According to r2SCAN+rVV10 shifted to the HSE06 gap, InGeF$_5$ in C2/m, #12 has a direct absorption onset at α = 1 μm⁻¹ of 5.11 eV, a calculated absorption onset relative to the band gap of 1.10 eV, a direct absorption onset at α = 10 μm⁻¹ of 5.16 eV, a direct contribution to the absorption coefficient at 589 nm of 0.00 per μm and a maximum theoretical PV efficiency for a 0.5-micrometer-thick absorber (direct absorption only) of 0.0 %.
According to r2SCAN shifted to the HSE06 gap, KZn2AsH2 in P21/m has a direct absorption onset at α = 1 μm⁻¹ of 3.23 eV, a calculated absorption onset relative to the band gap of 0.51 eV, a direct absorption onset at α = 10 μm⁻¹ of 3.85 eV, a direct contribution to the absorption coefficient at 589 nm of 0.00 per μm and a maximum theoretical PV efficiency for a 0.5-micrometer-thick absorber (direct absorption only) of 2.7 %.